First-principles data

1. SrMgBiF [No. 129]: r²SCAN+rVV10 bulk over shear modulus 1.67, longitudinal sound speed 3.71 km/s, transverse sound speed 2.14 km/s, mean sound speed 2.38 km/s, Debye temperature 246 K, minimum lattice thermal conductivity 0.54 W/(m K)
2. Cs2In2(Te4O10)(TeO3)2 [P-1]: r2SCAN meta-GGA elastic constant (C44) 16.5 GPa, elastic constant (C55) 29.9 GPa, elastic constant (C66) 13.9 GPa, elastic constant (C14) -2.2 GPa, elastic constant (C15) 0.5 GPa, elastic constant (C16) 2.8 GPa
3. antimony-tellurium-selenium glass (36 at.% Sb, 34 at.% Te and 30 at.% Se): r²SCAN+rVV10 (remark: a learned potential made the glass; this method failed its lab check; its conductivities tend to be low) Allen-Feldman thermal conductivity (600 K) 0.169 W/(m K)
4. F-43m YNiBi(110) on P42/nmc ZrO2(100): r²SCAN+rVV10 work of separation 1.40 J/m², shortest distance across 1.94 Å, interface dipole 0.841 eV